Computed values

## Nd$_{3}$CuAl$_{5}$ [P2/m], compare: mixture
DFT (LDA) results
remark: 4f levels left out
DFT-LDA atomic volume: 21.25 Å³/atom
LDA formation energy: -0.427 eV/atom

## ordered Hf$_{0.5}$Zr$_{0.5}$N [R$\bar{3}$m], compare: structure
DFT (LDA) results
DFT-LDA atomic volume: 11.37 Å³/atom
LDA formation energy: -2.132 eV/atom